Calculated properties

InPd2SbZr2 (I-42d, #122), mobile holes (h⁺) | HSE06 + SOC | Seebeck coefficient S at T = 600 K and doping concentration 1e+18 cm⁻³ 457 μV K⁻¹ | Seebeck coefficient S at T = 600 K and doping concentration 1e+19 cm⁻³ 488 μV K⁻¹ | Seebeck coefficient S at T = 600 K and doping concentration 1e+20 cm⁻³ 298 μV K⁻¹ | Seebeck coefficient S at T = 600 K and doping concentration 1e+21 cm⁻³ 130 μV K⁻¹
C2N2S2Se (Pnma) | r²SCAN+D4 | orientationally averaged effective hole mass (harmonic average) 2.310 m_0
antimony tritelluride (Sb2Te3) (P-3m1, #164) | r²SCAN + SOC (remark: The undoped crystal's own electrons and holes change the coefficient by 10 μV/K or more up to 10¹⁸ per cm³ at 300 K, up to 10¹⁹ at 600 K and up to 10²⁰ at 900 K, and the second set's often at heavier doping and lower temperature too. Those values hang on the gap, and on giving electrons and holes the same relaxation time. r2SCAN usually makes a gap too narrow. HSE06 gives these bands a gap of 0.16 eV) | undoped electrical conductivity over relaxation time at 300 K 0.20 ×10¹⁸ per Ω m s | undoped electrical conductivity over relaxation time at 600 K 1.1 ×10¹⁸ per Ω m s | undoped electrical conductivity over relaxation time at 900 K 3.1 ×10¹⁸ per Ω m s
ZnSTe (Te fraction 0.3125)/gallium arsenide, (110) orientation, at the in-plane lattice constant of GaAs | HSE06 + SOC (remark: this method failed a lab check: barrier for electrons) | CBO (GaAs relative to ZnS0.6875Te0.3125) -0.083 eV
In2Se3TeZn (P1, #1), free carriers (electrons) | r²SCAN + SOC | Seebeck coefficient S at T = 600 K and doping concentration 1e+18 cm⁻³ -342 μV K⁻¹ | Seebeck coefficient S at T = 600 K and doping concentration 1e+19 cm⁻³ -162 μV K⁻¹ | Seebeck coefficient S at T = 600 K and doping concentration 1e+20 cm⁻³ -63 μV K⁻¹
AuBr3Cs (I4/mcm, #140) | r²SCAN+rVV10 | atomic volume 32.9 Å³/atom
Cr2K2Te6U (C2/m, #12) | r²SCAN+rVV10 | atomic volume 33.2 Å³/atom
Se3SnTi (Pnma, #62) | r²SCAN+rVV10 | average Bader volume per Ti atom 9.8 Å³ | average Bader volume per Sn atom 24.7 Å³ | average Bader volume per Se atom 29.5 Å³
GeRhTe3 (R-3, #148), at 600 kelvin | r²SCAN+rVV10 | median speed of heat-carrying phonons along the highest-κ direction 1.9 km s⁻¹ | median relaxation time τ of the heat carriers in the direction of maximum thermal conductivity 37 ps
BiMg4Pd5 (P4/mmm, #123) | r2SCAN | zz component of the Bi electric-field-gradient tensor in its principal axis system -8.38 ×10²¹ V/m² | quadrupole asymmetry parameter for bismuth 0.00 | absolute value of eQV_zz/h at the bismuth nucleus 85.5 MHz | highest pure quadrupole resonance frequency of bismuth 14.2 MHz
CaZn2P2 (P-3m1) | r²SCAN-L | E_form -0.80 eV atom⁻¹
La4Mo2O11 (P42/n) | r²SCAN+U | 5d orbital population per La atom (occupied states) 1.1 | normalized first moment of the occupied La 5d projected density of states about the VBM -3.39 eV | 4f orbital population per La atom (occupied states) 0.2 | normalized first moment of the occupied La 4f projected density of states about the VBM -2.37 eV | 4d orbital population per Mo atom (occupied states) 3.6 | normalized first moment of the occupied Mo 4d projected density of states about the VBM -4.45 eV
F4NaV (P21/c, #14) | HSE06 | computed Eg^dir 3.46 eV
AlSbTi6 (211) surface (Pm-3, #200) | PBEsol | surface energy per unit area 1.87 J m-2
C10H11NOS (P-1, #2) | r²SCAN+rVV10 | zz component of the O electric-field-gradient tensor in its principal axis system -13.9 ×10²¹ V/m² | quadrupole asymmetry parameter for oxygen 0.31 | absolute value of eQV_zz/h at the oxygen nucleus 8.61 MHz | highest pure quadrupole resonance frequency of oxygen 2.54 MHz | zz component of the N electric-field-gradient tensor in its principal axis system -8.17 ×10²¹ V/m² | quadrupole asymmetry parameter for nitrogen 0.17
MnHfTaO6 (P42nm) | r²SCAN+U | largest local spin moment inside an integration sphere 3.41 μB | energy by which the best altermagnetic configuration is favored over the best non-altermagnetic one -10 meV per magnetic atom
AgCrRh2 (P4/mmm, #123) | r²SCAN-L | atomic volume 14.3 Å³/atom
Te2O5 (P21) | r2SCAN | computed E_gap 2.41 eV
Ba4ZnAl3 (Pmm2) | r2SCAN (remark: metallic, and in good metals electrons carry most of the heat) | B/G ratio 2.09 | longitudinal wave velocity 3.14 km s⁻¹ | shear-wave speed cs 1.70 km s⁻¹ | vm 1.89 km s⁻¹ | ΘD 169 K | minimum lattice contribution to the thermal conductivity 0.33 W m⁻¹ K⁻¹
Ge0.5Y0.5Te (Fm-3m, #225), random substitutional alloy | r²SCAN+rVV10 (remark: The cell didn't keep the structure that is given, since its atoms moved up to 1.8 Å from their sites, so its values are those of a distorted form) | enthalpy of mixing -57.8 meV/atom | enthalpic interaction parameter -0.462 eV per shared site | ρ 5.80 g cm⁻³ | excess volume over the linear Vegard interpolation between end members 8.2 %
Ir2SrZn3 (Cmcm, #63) | r2SCAN | zz component of the Sr electric-field-gradient tensor in its principal axis system -8.40 ×10²¹ V/m² | quadrupole asymmetry parameter for strontium 0.53 | absolute value of eQV_zz/h at the strontium nucleus 62.0 MHz | highest pure quadrupole resonance frequency of strontium 10.1 MHz
C6FI2N3O6 (C2), at 0.5 GPa | rVV10 | atomic volume 15.3 Å³/atom
AgCsF6Pb (P312, #149) | HSE06 | E_form -2.07 eV atom⁻¹
Fe8ScY3 (R3m, #160) | r2SCAN | (ρλ)_max (worst transport axis) 17.1 ×10⁻¹⁶ Ω m² | spin polarization P of the electric current 56 %